Computed values

## tetragonal MnFe3 (#123)
LDA results
remark: other calculations of this phase find no net moment
net moment: 6.93 μB/formula unit

## trigonal La2PBr2 (#164)
r2SCAN+rVV10 results
total magnetic moment per formula unit: 0.00 μB

## CdCl2-type NiI2 (R-3m)
HSEsol results
remark: in its own antiferromagnetic order
net magnetisation per formula unit: 0.00 μ_B

## LiMnO2 (Pmmn)
r2SCAN+U results
magnetic moment: 0.00 μB/formula unit

## cubic ScCrF6 (#225)
r2SCAN+U results
magnetic moment per formula unit: 0.00 μB

## rhombohedral Ga2WN4 (#148)
r²SCAN results
total magnetic moment: 0.00 μB/formula unit

## orthorhombic ThGeS3 (#62)
r2SCAN+rVV10 results
magnetic moment: 0.00 μB per formula unit

## cubic Ag3VSe4 (#215)
GGA-PBE results
magnetic moment: 0.00 μB/formula unit

## orthorhombic HfWTi2O8 (#35)
GGA-PBEsol results
remark: another spin order may be lower
total magnetic moment per formula unit: 1.61 μB

## tetragonal Ca5Zn2Bi (#140)
r²SCAN results
total magnetic moment per formula unit: 1.37 μB

## orthorhombic Sc2ZnN (#63)
r²SCAN results
total spin moment: 0.00 μB per formula unit

## LiCo2O4 (I41/amd)
r2SCAN+U results
magnetic moment: 0.00 μB per formula unit

## H5IO3 (C2)
r2SCAN+D4 results
total spin moment: 0.00 μB/formula unit

## rhombohedral RbKBr2 (#166)
r2SCAN+rVV10 results
total spin moment: 0.00 μB/formula unit

## monoclinic Ru3OsGeSi3 (#4)
r²SCAN results
magnetic moment: 0.00 μB per formula unit

## orthorhombic Hf6Zr3N (#36)
r²SCAN results
net magnetisation per formula unit: 0.00 μ_B

## K5Ti6Te12 (Cm)
r2SCAN+rVV10 results
remark: the magnetic order is undecided
total spin moment: 5.00 μB per formula unit

## orthorhombic Cs5As2Cl2 (#64)
r2SCAN+rVV10 results
net moment: 0.00 μB/formula unit

## tetragonal MgMnCo4Au2N2 (#139)
r²SCAN results
remark: another spin order may be lower
net magnetic moment: 9.49 μB per formula unit

## tetragonal RbCoF4 (#123)
r2SCAN+U results
net magnetic moment: 0.00 μB per formula unit

## monoclinic LaMoO4 (#15)
r2SCAN+U results
total spin moment: 0.00 μB per formula unit

## Re47Sn (P-62m)
GGA-PBEsol results
net magnetisation per formula unit: 0.00 μ_B

## tetragonal LiNbCoAl (#131)
PBEsol+SOC results
remark: another spin order may be lower
net magnetic moment: 0.53 μB/formula unit

## tetragonal SeI2 (#123)
r2SCAN+rVV10 results
total spin moment: 0.00 μB per formula unit

## cubic Ba3LaAu4 (#229)
r²SCAN results
total spin moment: 0.00 μB per formula unit

## orthorhombic MgZnS2 (#33)
r2SCAN+rVV10 results
magnetic moment per formula unit: 0.00 μB

## monoclinic PdFe6 (#12)
r²SCAN results
magnetic moment: 17.14 μB/formula unit

## cubic Mn4SnN4 (#215)
GGA-PBE results
remark: doubtful; another spin order may be lower
net magnetic moment: 7.73 μB per formula unit

## CsGdTe2 (P63/mmc)
PBEsol+SOC results
remark: other calculations of this phase find no net moment
total spin moment: 6.95 μB/formula unit

## Na2NiAlF7 (Imma)
HSE results
remark: other calculations of this phase find no net moment
total magnetic moment per formula unit: 2.00 μB

## strontianite (SrCO3)
HSE results
magnetic moment: 0.00 μB/formula unit

## tetragonal ScTiSi (#129)
r²SCAN results
net magnetic moment: 0.50 μB per formula unit